Computed values

Li2Mg2CO in No. 160 by MACE-MPA-0+D3(BJ) (machine-learned potential) => unit cell volume (hexagonal axes) 196.8 Å³, number of atoms in the cell 18
SrSnO3 in No. 12 by PBEsol => unit cell volume 297.3 Å³, number of atoms in the cell 20
hexagonal Na3P in No. 194 by HSEsol => unit cell volume 181.7 Å³, number of atoms in the cell 8
ZnTa2O6 in No. 44 by r2SCAN => unit cell volume (18 atoms) 216.9 Å³, volume per atom 12.05 Å³
BaAc2ZnO5 in No. 140 by r2SCAN => unit cell volume (36 atoms) 593.3 Å³, volume per atom 16.48 Å³
MgCdS2 in Cm by LDA => unit cell volume 187.6 Å³, number of formula units Z 2
Ag5Bi in R32 by PBE => unit cell volume (hexagonal axes) 360.5 Å³, number of formula units Z 3, volume per atom 20.03 Å³
IrIn4 in Im-3m by r2SCAN => unit cell volume (10 atoms) 243.4 Å³, volume per atom 24.34 Å³
Ta2VN5 in No. 12 by r2SCAN => unit cell volume (Z = 4) 385.9 Å³
Ta2NbCo2 in No. 127 by PBE => unit cell volume 151.8 Å³, number of atoms in the cell 10
GeTeSe in No. 14 by PET-MAD-S 1.6+D3(BJ) (machine-learned potential) => unit cell volume (12 atoms) 366.0 Å³, volume per atom 30.50 Å³
RuTa3 in No. 11 by r2SCAN => unit cell volume (8 atoms) 135.1 Å³
NaHg11Zn5RuO18 in No. 1 by r2SCAN => unit cell volume (36 atoms) 567.4 Å³, volume per atom 15.76 Å³
Ta2VN3 in No. 155 by PBEsol => unit cell volume (hexagonal axes) 179.1 Å³, number of atoms in the cell 18, volume per atom 9.949 Å³
Ag2Ta4O11 in No. 167 by PBEsol => unit cell volume (hexagonal axes) 1231 Å³, number of formula units Z 6
InAg7O4 in No. 12 by PBE => unit cell volume 462.8 Å³, number of formula units Z 2